First-principles data

| Formula | Symmetry | Case | Theory | Remark | Result |
|---|---|---|---|---|---|
| Bi6GeTe10 | R-3m | holes | HSE06+SOC | - | thermopower S with 1e+19 carriers/cm³ at 900 K 22 μV/K; thermopower S with 1e+20 carriers/cm³ at 900 K 157 μV/K |
| Li4Ca(BO3)2 | Pnnm | CB electrons | HSE06+SOC | - | thermopower S with 1e+18 carriers/cm³ at 900 K -582 μV/K; thermopower S with 1e+19 carriers/cm³ at 900 K -385 μV/K; thermopower S with 1e+20 carriers/cm³ at 900 K -197 μV/K; thermopower S with 1e+21 carriers/cm³ at 900 K -57 μV/K |
| Ca4MgSe5 | R-3m | CB electrons | HSE06+SOC | - | thermopower S with 1e+18 carriers/cm³ at 900 K -630 μV/K; thermopower S with 1e+19 carriers/cm³ at 900 K -432 μV/K; thermopower S with 1e+20 carriers/cm³ at 900 K -238 μV/K; thermopower S with 1e+21 carriers/cm³ at 900 K -76 μV/K |
| Ba2InGaO5 | Imma | p-type transport | HSE06+SOC | - | thermopower S with 1e+18 carriers/cm³ at 900 K 621 μV/K; thermopower S with 1e+19 carriers/cm³ at 900 K 423 μV/K; thermopower S with 1e+20 carriers/cm³ at 900 K 225 μV/K; thermopower S with 1e+21 carriers/cm³ at 900 K 49 μV/K |
| ZnPtF6 | R-3 | p-type transport | r²SCAN+SOC | The holes are so heavy that they may hop rather than move in bands, which the calculation assumes | thermopower S with 1e+18 carriers/cm³ at 900 K 860 μV/K; thermopower S with 1e+19 carriers/cm³ at 900 K 662 μV/K; thermopower S with 1e+20 carriers/cm³ at 900 K 463 μV/K; thermopower S with 1e+21 carriers/cm³ at 900 K 261 μV/K |
| WOCl4 | I4 | CB electrons | HSE06+SOC | - | thermopower S with 1e+18 carriers/cm³ at 900 K -763 μV/K; thermopower S with 1e+19 carriers/cm³ at 900 K -564 μV/K; thermopower S with 1e+20 carriers/cm³ at 900 K -367 μV/K; thermopower S with 1e+21 carriers/cm³ at 900 K -173 μV/K |
| Ag2GeF6 | P2_1/c | p-type transport | r²SCAN+SOC | The holes are so heavy that they may hop rather than move in bands, which the calculation assumes | thermopower S with 1e+18 carriers/cm³ at 900 K 893 μV/K; thermopower S with 1e+19 carriers/cm³ at 900 K 695 μV/K; thermopower S with 1e+20 carriers/cm³ at 900 K 496 μV/K; thermopower S with 1e+21 carriers/cm³ at 900 K 298 μV/K |
| Sb2Te3 | P-3m1 | p-type transport | HSE06+SOC | - | thermopower S with 1e+18 carriers/cm³ at 900 K 9 μV/K; thermopower S with 1e+19 carriers/cm³ at 900 K 154 μV/K; thermopower S with 1e+20 carriers/cm³ at 900 K 229 μV/K; thermopower S with 1e+21 carriers/cm³ at 900 K 112 μV/K |
| Ba3Ti2O7 | I4/mmm | p-type transport | r²SCAN+SOC | - | thermopower S with 1e+18 carriers/cm³ at 900 K 891 μV/K; thermopower S with 1e+19 carriers/cm³ at 900 K 692 μV/K; thermopower S with 1e+20 carriers/cm³ at 900 K 494 μV/K; thermopower S with 1e+21 carriers/cm³ at 900 K 295 μV/K |
| MgHgO2 | C2/c | electrons | r²SCAN+SOC | - | thermopower S with 1e+18 carriers/cm³ at 900 K -606 μV/K; thermopower S with 1e+19 carriers/cm³ at 900 K -409 μV/K; thermopower S with 1e+20 carriers/cm³ at 900 K -227 μV/K; thermopower S with 1e+21 carriers/cm³ at 900 K -99 μV/K |
| Sr2GeTe2S2 | P21/m | electrons | HSE06+SOC | - | thermopower S with 1e+18 carriers/cm³ at 900 K -556 μV/K; thermopower S with 1e+19 carriers/cm³ at 900 K -369 μV/K; thermopower S with 1e+20 carriers/cm³ at 900 K -186 μV/K; thermopower S with 1e+21 carriers/cm³ at 900 K -81 μV/K |
| ZnSeO3 | Pnma | p-type transport | HSE06+SOC | - | thermopower S with 1e+18 carriers/cm³ at 900 K 803 μV/K; thermopower S with 1e+19 carriers/cm³ at 900 K 604 μV/K; thermopower S with 1e+20 carriers/cm³ at 900 K 407 μV/K; thermopower S with 1e+21 carriers/cm³ at 900 K 216 μV/K |
| Zn2SnTe4 | P-42m | CB electrons | HSE06+SOC | - | thermopower S with 1e+18 carriers/cm³ at 900 K -118 μV/K; thermopower S with 1e+19 carriers/cm³ at 900 K -181 μV/K; thermopower S with 1e+20 carriers/cm³ at 900 K -121 μV/K |
| TeO2 | P-1 | p-type transport | HSE06+SOC | - | thermopower S with 1e+18 carriers/cm³ at 900 K 777 μV/K; thermopower S with 1e+19 carriers/cm³ at 900 K 579 μV/K; thermopower S with 1e+20 carriers/cm³ at 900 K 380 μV/K; thermopower S with 1e+21 carriers/cm³ at 900 K 177 μV/K |
| La3AlO6 | Cmc2_1 | p-type transport | r²SCAN+SOC | - | thermopower S with 1e+18 carriers/cm³ at 900 K 820 μV/K; thermopower S with 1e+19 carriers/cm³ at 900 K 622 μV/K; thermopower S with 1e+20 carriers/cm³ at 900 K 424 μV/K; thermopower S with 1e+21 carriers/cm³ at 900 K 229 μV/K |
| MgInAlS4 | I-4 | electrons | HSE06+SOC | - | thermopower S with 1e+18 carriers/cm³ at 900 K -487 μV/K; thermopower S with 1e+19 carriers/cm³ at 900 K -292 μV/K; thermopower S with 1e+20 carriers/cm³ at 900 K -123 μV/K |
| AgScSnS4 | Imma | p-type transport | HSE06+SOC | - | thermopower S with 1e+18 carriers/cm³ at 900 K 514 μV/K; thermopower S with 1e+19 carriers/cm³ at 900 K 526 μV/K; thermopower S with 1e+20 carriers/cm³ at 900 K 334 μV/K; thermopower S with 1e+21 carriers/cm³ at 900 K 155 μV/K |
| YOF | Fddd | CB electrons | HSE06+SOC | - | thermopower S with 1e+18 carriers/cm³ at 900 K -561 μV/K; thermopower S with 1e+19 carriers/cm³ at 900 K -364 μV/K; thermopower S with 1e+20 carriers/cm³ at 900 K -178 μV/K |
| MgWO4 | P2/c | p-type transport | HSE06+SOC | - | thermopower S with 1e+18 carriers/cm³ at 900 K 810 μV/K; thermopower S with 1e+19 carriers/cm³ at 900 K 612 μV/K; thermopower S with 1e+20 carriers/cm³ at 900 K 415 μV/K; thermopower S with 1e+21 carriers/cm³ at 900 K 230 μV/K |
| InAlSeS2 | Cmc2_1 | CB electrons | r²SCAN+SOC | - | thermopower S with 1e+18 carriers/cm³ at 900 K -572 μV/K; thermopower S with 1e+19 carriers/cm³ at 900 K -378 μV/K; thermopower S with 1e+20 carriers/cm³ at 900 K -216 μV/K; thermopower S with 1e+21 carriers/cm³ at 900 K -112 μV/K |
| CaHfGeO5 | C2/c | CB electrons | HSE06+SOC | - | thermopower S with 1e+18 carriers/cm³ at 900 K -532 μV/K; thermopower S with 1e+19 carriers/cm³ at 900 K -336 μV/K; thermopower S with 1e+20 carriers/cm³ at 900 K -155 μV/K |
| YF3 | P-3c1 | electrons | HSE06+SOC | The electrons are so heavy that they may hop rather than move in bands, which the calculation assumes | thermopower S with 1e+18 carriers/cm³ at 900 K -853 μV/K; thermopower S with 1e+19 carriers/cm³ at 900 K -655 μV/K; thermopower S with 1e+20 carriers/cm³ at 900 K -456 μV/K; thermopower S with 1e+21 carriers/cm³ at 900 K -256 μV/K |
| RbNdTe2 | R-3m | holes | r²SCAN+SOC | - | thermopower S with 1e+18 carriers/cm³ at 900 K 576 μV/K; thermopower S with 1e+19 carriers/cm³ at 900 K 382 μV/K; thermopower S with 1e+20 carriers/cm³ at 900 K 200 μV/K; thermopower S with 1e+21 carriers/cm³ at 900 K 81 μV/K |
| BaHfF6 | Cmme | CB electrons | HSE06+SOC | - | thermopower S with 1e+18 carriers/cm³ at 900 K -794 μV/K; thermopower S with 1e+19 carriers/cm³ at 900 K -596 μV/K; thermopower S with 1e+20 carriers/cm³ at 900 K -399 μV/K; thermopower S with 1e+21 carriers/cm³ at 900 K -214 μV/K |